Computed values

At the optB86b-vdW level, SrNbSbS6 [P312] shows a cell volume V (Z = 1) of 228.1 Å³.
According to HISS, Ti7Co [#229] has a cell volume V of 256.0 Å³ and a number of atoms in the cell of 16.
At the r2SCAN level, zincospiroffite (Zn2Te3O8) shows a cell volume V (52 atoms) of 769.1 Å³.
According to PBEsol, Ti4Ga3Si5 [#8] has a cell volume V of 349.2 Å³ and a number of atoms in the cell of 24.
According to r2SCAN+rVV10, Nb3P2Te2 [#166] has a cell volume V (hexagonal axes, 21 atoms) of 434.9 Å³ and a volume per atom of 20.71 Å³.
At the PET-MAD-S 1.6+D3(BJ) (machine-learned potential) level, InGaSeTe [#8] shows a cell volume V (16 atoms) of 488.8 Å³ and a volume per atom of 30.55 Å³.
According to PET-OMAD-S (machine-learned potential), niobium dioxide [#60] has a cell volume V of 139.4 Å³ and a number of formula units Z of 4.
At the HSE06 level, alpha-sodium aluminate shows a cell volume V (hexagonal axes) of 112.7 Å³ and a number of formula units Z of 3.
According to PET-OMat-S (machine-learned potential), Ta6CN2 [#162] has a cell volume V (9 atoms) of 122.8 Å³.
According to r2SCAN+rVV10, WMoSeTeS2 [#156] has a cell volume V (6 atoms) of 122.3 Å³.
At the PBEsol level, TiAl2 [#63] shows a cell volume V (12 atoms) of 189.9 Å³.
At the r2SCAN level, Sc4CuC2S [P-6m2] shows a cell volume V (Z = 1) of 124.6 Å³ and a volume per atom of 15.57 Å³.
According to PET-OMat-S (machine-learned potential), Au3NiSn3 [R-3] has a cell volume V (hexagonal axes) of 871.4 Å³ and a number of atoms in the cell of 42.
At the r2SCAN level, WH2 [#186] shows a cell volume V of 41.88 Å³ and a number of atoms in the cell of 6.
At the optB86b-vdW level, SrAu2 [#227] shows a cell volume V of 546.8 Å³ and a number of atoms in the cell of 24.
At the PET-OMat-S (machine-learned potential) level, cubic spinel zinc silicate shows a cell volume V (Z = 8) of 562.8 Å³.